Q: What does PBEsol+DMFT give for TaTiSiC₃ (P3m1)?
A: The electronic specific heat coefficient is 5.946 mJ/(mol K²).

Task: estimate the PBEsol+DMFT result for TiCoGe₂Si₂ (R3m).
Answer: electronic specific heat coefficient 5.652 mJ/(mol K²)

Q: What does PBEsol+DMFT give for CaMn₂P₂ (I4/mmm)?
A: The electronic specific heat coefficient is 43.985 mJ/(mol K²).

Q: What does PBEsol+DMFT give for Ir₃Co₄ (Immm)?
A: The electronic specific heat coefficient is 53.298 mJ/(mol K²).

Q: What does PBEsol+DMFT give for CoRh₂Se₄ (C2/m) (shear strain of +5.4% between the [001] and [010] directions)?
A: The electronic specific heat coefficient is 15.029 mJ/(mol K²).

Task: estimate the PBEsol+DMFT result for NbW₂Pt₂Al₄ (C222) (under 4 GPa).
Answer: electronic specific heat coefficient 13.527 mJ/(mol K²)

Task: estimate the PBEsol+DMFT result for Co₂Ag (P-3m1).
Answer: electronic specific heat coefficient 47.79 mJ/(mol K²)

Q: What does PBEsol+DMFT give for ZrTiSb₂ (R-3m)?
A: The electronic specific heat coefficient is 10.960 mJ/(mol K²).

Task: estimate the PBEsol+DMFT result for the (11-20) facet of MgLaNi₂Si₂ (P-3m1) (film 4.1 angstroms in thickness).
Answer: electronic specific heat coefficient 13.632 mJ/(mol K²)

Q: What does PBEsol+DMFT give for Mo2CoNi4Cu (P4/mmm)?
A: The electronic specific heat coefficient is 60.416 mJ/(mol K²).

Task: estimate the PBEsol+DMFT result for Ta₃TiC₂Pb₂ (P3m1).
Answer: electronic specific heat coefficient 8.144 mJ/(mol K²)

Task: estimate the PBEsol+DMFT result for CV₂ (P-3m1) (ε_biax = -2% in the (11-20) plane).
Answer: electronic specific heat coefficient 3.531 mJ/(mol K²)
When unstrained VC0.5 (alloy, orthorhombic, Pbcn) is measured, the Sommerfeld coefficient is 2.27 mJ/(mol K²).

Q: What does PBEsol+DMFT give for V₃Ir₅ (Amm2)?
A: The electronic specific heat coefficient is 18.808 mJ/(mol K²).

Task: estimate the PBEsol+DMFT result for Co₃RuAl₂ (P4mm).
Answer: electronic specific heat coefficient 66.66 mJ/(mol K²)

Q: What does PBEsol+DMFT give for ZrNiGeSi (Pmn2₁)?
A: The electronic specific heat coefficient is 2.256 mJ/(mol K²).

Task: estimate the PBEsol+DMFT result for YFeB (P4/nmm) (remark: doubtful: the result may owe much to the strain of another method's geometry).
Answer: electronic specific heat coefficient 17.610 mJ/(mol K²)

Task: estimate the PBEsol+DMFT result for ZnNi₅ (Cmmm) (keeping the MgNi₅ lattice).
Answer: electronic specific heat coefficient 75.30 mJ/(mol K²)

Task: estimate the PBEsol+DMFT result for Ir₂Co (C2/m).
Answer: electronic specific heat coefficient 18.690 mJ/(mol K²)

Q: What does PBEsol+DMFT give for TaTiCo2 (Pmmm) (P4/mmm order)?
A: The electronic specific heat coefficient is 20.480 mJ/(mol K²).

Q: What does PBEsol+DMFT give for NbSi2C3 (I-4m2)?
A: The electronic specific heat coefficient is 8.046 mJ/(mol K²).

Q: What does PBEsol+DMFT give for Co₃Si₂ (R-3m)?
A: The electronic specific heat coefficient is 24.905 mJ/(mol K²).

Task: estimate the PBEsol+DMFT result for La₂Ni₂Ga (P4/mbm).
Answer: electronic specific heat coefficient 9.475 mJ/(mol K²)

Q: What does PBEsol+DMFT give for the (100) facet of CoNiInSb (P2₁) (film 9.7 angstroms in thickness)?
A: The electronic specific heat coefficient is 15.476 mJ/(mol K²).

Task: estimate the PBEsol+DMFT result for TaCo₂Ni (I-4m2).
Answer: electronic specific heat coefficient 36.484 mJ/(mol K²)

Q: What does PBEsol+DMFT give for Co₂Pt₃ (R-3m) (keeping the Ir₂Pt₃ lattice)?
A: The electronic specific heat coefficient is 122.20 mJ/(mol K²).

Task: estimate the PBEsol+DMFT result for iron digermanide (FeGe2) (I4/mcm).
Answer: electronic specific heat coefficient 33.09 mJ/(mol K²)

Task: estimate the PBEsol+DMFT result for Hf2Pt2Co2ZnGa (P-4m2) (+2.25% uniaxial strain along [110]).
Answer: electronic specific heat coefficient 45.688 mJ/(mol K²)

Q: What does PBEsol+DMFT give for Tb₃Y₂Ru₂O₁₂ (C2/m)?
A: The electronic specific heat coefficient is 81.43 mJ/(mol K²).

Q: What does PBEsol+DMFT give for Co₅Ir (P4/mmm) (ε_biax = -1% in the (001) plane)?
A: The electronic specific heat coefficient is 65.34 mJ/(mol K²).

Q: What does PBEsol+DMFT give for TiRuCoGa (F-43m)?
A: The electronic specific heat coefficient is 1.184 mJ/(mol K²).

Task: estimate the PBEsol+DMFT result for VSbRh₆ (P4/mmm).
Answer: electronic specific heat coefficient 16.448 mJ/(mol K²)

Task: estimate the PBEsol+DMFT result for CoRuNi₂ (Pmm2) (Pmm2 ordered phase).
Answer: electronic specific heat coefficient 35.228 mJ/(mol K²)